First-principles data

cubic Mo3Ge(100) on a tetragonal Mo5Si3(100) substrate; r2SCAN+rVV10; ideal work of separation: 4.77 J m-2; minimum interfacial distance: 2.36 Å; Φ(film) − Φ(substrate): -0.524 eV
Ga4Hf4MoV3 (space group #121); PET-OMat-S (machine-learned potential); K0: 142 GPa
Hg2P2Se6 (space group #15); r2SCAN+rVV10; average atomic basin volume of mercury from Bader analysis: 23.7 Å^3; average atomic basin volume of phosphorus from Bader analysis: 15.0 Å^3; average atomic basin volume of selenium from Bader analysis: 29.5 Å^3
calcite (CCaO3), 300 K; DFT-r2SCAN; third- to second-order force ratio F3/F2 in percent at classical thermal displacements: 13
O4PbZr (space group #109); DFT-r2SCAN; 11 component of the elastic stiffness tensor in Voigt notation: 350 GPa; 12 component of the elastic stiffness tensor in Voigt notation: 10.3 GPa; 13 component of the elastic stiffness tensor in Voigt notation: 145 GPa; 33 component of the elastic stiffness tensor in Voigt notation: 337 GPa; 44 component of the elastic stiffness tensor in Voigt notation: 72.9 GPa; 66 component of the elastic stiffness tensor in Voigt notation: 28.1 GPa
MgMnO12V4 (space group #5); r2SCAN+U; relative change in magnetic moment per unit volumetric strain, (dM/M)/(dV/V): -0.09; bulk modulus (K): 42.0 GPa
ordered Rb0.5Li0.5PuS2 (space group #63); DFT-r2SCAN; average atomic basin volume of rubidium from Bader analysis: 27.4 Å^3; average atomic basin volume of lithium from Bader analysis: 3.4 Å^3; average atomic basin volume of plutonium from Bader analysis: 21.1 Å^3; average atomic basin volume of sulfur from Bader analysis: 32.5 Å^3
Ge2NbNi2 (space group #139); PET-OMat-S (machine-learned potential); ΔHf: -0.25 eV/atom